{"formula": "SrMg2Si2", "sg": "P21/m", "xc": "DFT (r2SCAN)", "N_4d(EF) of Sr in states/(eV·Sr atom)": 0.14, "N_3p(EF) of Si in states/(eV·Si atom)": 0.25}
{"formula": "PdCoTeO₆", "sg": "P-31c", "xc": "hybrid DFT (HSE06)", "theoretical direct gap Eg^dir [eV]": 2.99, "bandgap calculated with spin–orbit coupling (SOC) [eV]": 2.93}
{"formula": "SrPdPtGa2", "sg": "P4/nmm", "xc": "DFT (r2SCAN)", "magnitude of e²qQ/h at the Pd site [MHz]": 140, "highest pure quadrupole resonance frequency of palladium [MHz]": 42.1}
{"formula": "Ru₄Nb₄CN₃", "sg": "P-1", "xc": "hybrid DFT (HSE06)", "theoretical electronic band gap [eV]": 0.0}
{"formula": "CoKBr₄", "sg": "Fddd", "xc": "r2SCAN+U+rVV10", "volume [Å³ per atom]": 35}
{"formula": "C₄Br₄S₃", "sg": "P-1", "xc": "HSE06+D3", "theoretical electronic band gap [eV]": 2.7}
{"formula": "cubic perovskite MgCsCl₃", "xc": "PET-OMAD-S (machine-learned potential)", "Voigt–Reuss–Hill shear modulus [GPa]": 21.56, "E_VRH [GPa]": 53.56, "elastic stiffness constant C11 [GPa]": 62.50, "elastic stiffness constant C12 [GPa]": 20.71, "elastic stiffness constant C44 [GPa]": 22.00, "Poisson's ratio from the Hill-averaged bulk and shear moduli": 0.242}
{"formula": "BiZnPd₆", "sg": "P4/mmm", "case": "(113) face", "xc": "DFT (r2SCAN)", "specific surface energy [J m⁻²]": 1.2}
{"formula": "InWN3", "sg": "Pmc21", "case": "on the lattice of YWN3", "xc": "hybrid DFT (HSE06)", "theoretical Eg (direct) [eV]": 1.692, "median of the energy distribution of optical transitions [eV]": 4.714}
{"formula": "Ni₅Fe₄", "sg": "I4/mmm", "xc": "DFT (r2SCAN)", "volume [Å³ per atom]": 11}
{"formula": "rutile-type NiF₂", "xc": "DFT (r2SCAN)", "lowest q = 0 optical phonon frequency ν_opt (minus sign if imaginary) [1/cm]": 53.62}
{"formula": "AlCu₂Pt", "sg": "P4/mmm", "xc": "DFT (r2SCAN)", "elastic stiffness constant C13 [GPa]": 142.7, "elastic stiffness constant C33 [GPa]": 234.3, "elastic stiffness constant C44 [GPa]": 84.34, "Poisson's ratio from the Hill-averaged bulk and shear moduli": 0.344, "aggregate compressional wave velocity VP [km/s]": 4.889, "transverse sound velocity vt of the polycrystalline aggregate [km/s]": 2.381}
{"formula": "TaTi₃Se₈", "sg": "R-3m", "xc": "r2SCAN+rVV10", "theoretical electronic band gap [eV]": 0.0}
{"formula": "Be₂Cs₂Br₅Cl", "sg": "Cm", "xc": "DFT (r2SCAN)", "⟨ε∞⟩": 2.733, "directionally averaged long-wavelength refractive index": 1.653}
{"formula": "Ba2Pt3O8", "sg": "C2/m", "xc": "r2SCAN shifted to the HSE06 gap", "principal refractive index at 589 nm (axis close to the bc-plane normal)": 2.18, "index of refraction along b at a wavelength of 589 nm": 2.41, "589 nm refractive index for polarization 5° off the c-axis": 2.42}
{"formula": "ReMoS3Te", "sg": "P3m1", "case": "at 6 GPa", "xc": "rVV10", "lowest q = 0 optical phonon frequency ν_opt (minus sign if imaginary) [1/cm]": 36.91}
{"formula": "Sr₃SbBO₃", "sg": "P6₃/mmc", "case": "nitrogen on the oxygen site (NO)", "xc": "r2SCAN with HSE06 band edges", "remark": "further charges may be stable", "acceptor ionization energy (-1/0) [eV]": 0.93, "transition level ε(-1/0) measured down from the CBM [eV]": 2.00}
{"formula": "CoSrO₃", "sg": "C2/c", "xc": "r2SCAN+U", "energy separation to the next valence band of the same spin [eV]": 0.00}
{"formula": "RhSbAs", "sg": "P2₁/c", "case": "nitrogen on the arsenic site (NAs), in the growth that favours it most", "xc": "r2SCAN with HSE06 band edges", "formation energy with the Fermi level at midgap [eV]": 3.50}
{"formula": "VCoB3", "sg": "Cmcm", "xc": "DFT (r2SCAN)", "electronic density of states at the Fermi level N(EF) [per eV per atom]": 0.34}
{"formula": "LaAsP₄", "sg": "P2₁/m", "xc": "hybrid DFT (HSE06)", "theoretical direct gap Eg^dir [eV]": 1.42, "bandgap calculated with spin–orbit coupling (SOC) [eV]": 0.64}
{"formula": "L12 Ni₃Mn", "xc": "DFT (r2SCAN)", "root-mean-square displacement of Mn along one axis at 0 K [Å]": 0.039, "root-mean-square displacement of Ni along one axis at 0 K [Å]": 0.039}
{"formula": "CrSbS3", "sg": "Pnma", "case": "at 300 K", "xc": "r2SCAN+rVV10", "phonon thermal conductivity (κph) [W m⁻¹ K⁻¹]": 4.0, "phonon thermal conductivity of the isotopically pure crystal [W m⁻¹ K⁻¹]": 4.1, "lattice thermal conductivity at a grain size of 100 nm [W m⁻¹ K⁻¹]": 2.9, "lattice contribution to the thermal diffusivity [mm²/s]": 2.2, "isochoric heat capacity Cv [MJ/(m³ K)]": 1.83, "heat-capacity-weighted anharmonic phonon linewidth as a percentage of frequency": 1.7}
{"formula": "Zn₁₇ScCa", "sg": "R3m", "xc": "DFT (r2SCAN)", "Im ε_inter at ħω = 3 eV": 20, "Im ε_inter at ħω = 5 eV": 4.4}